DFT results

Calculations on alpha-magnesium sulfate with PET-OMAD-S (machine-learned potential) yield a unit-cell volume of 266.9 Å³, a number of formula units Z of 4 and a volume per atom of 11.12 Å³.
Calculations on Ag3TaSe4 [P-43m] with rMS-RPBEl yield a unit-cell volume of 244.6 Å³ and a number of atoms in the cell of 8.
With DFT (PBE), we obtain for L12 Pt3Zn [Pm-3m, cubic] a unit-cell volume of 60.61 Å³ and a number of formula units Z of 1.
Calculations on rhombohedral Sr3Cr2O8 [R-3m, rhombohedral] with PBE+U yield a unit-cell volume (hexagonal axes) of 557.7 Å³ and a number of formula units Z of 3.